Computed values

Within PET-OMAD-S (machine-learned potential), a 2D slab of Hf4P2SeS3Cl2 is found to have a mixing energy relative to isostructural Hf2PS2Cl and Hf2PSe2Cl sheets of 3.854 meV atom⁻¹.

Within hybrid DFT (HSE06), zinc-blende beryllium monosulfide [F-43m, #216] is found to have a calculated Eg of 4.07 eV. Experimentally, it has a band gap of 5.5 eV.

Within optB86b-vdW, strontium monoxide [P63/mmc, #194] is found to have a calculated density of 5.02 g cm⁻³ and a formation energy ΔEcp relative to the most competing phases of 150 meV atom⁻¹. When SrO (rock-salt, Fm-3m) is measured, the density is 5.1 g/cm³.

Within revPBE, the (10-10) surface of wurtzite CdS [P63mc] (10.9 Å film) is found to have a surface ionization energy of 5.94 eV. As measured, CdS (P63mc) has a surface ionisation energy of 7.21 eV.